Simulation summary

r²SCAN+rVV10 run on amorphous Si92Ca8 oxynitride with 64% N (remark: a learned potential made the glass) finished: material density = 2.840 g cm⁻³, E = 166.646 GPa, average cation coordination = 4.229, average bond distance = 1.813 angstrom, formation energy per atom (E_form) = -1.694 eV per atom
r2SCAN run on CuCo3Zr8 [C222] finished: D_calc = 7.22 g cm⁻³